Calculated properties

At the DFT (r2SCAN) level, monoclinic Rh(Se2O5)(SeO4) (Cc, no. 9) shows a Curie temperature of 15 K, a mean field temperature of 20 K, a Curie Weiss temperature of 20 K, a magnon bandwidth of 19 meV, a spin wave stiffness of 58 meV Å² and an exchange stiffness of 0.13 pJ/m.

At the r2SCAN+U level, triclinic Fe3O2F4 (P1, no. 1) shows a Curie temperature of 242 K, a mean field temperature of 534 K, a Curie Weiss temperature of -671 K and a magnon bandwidth of 79 meV.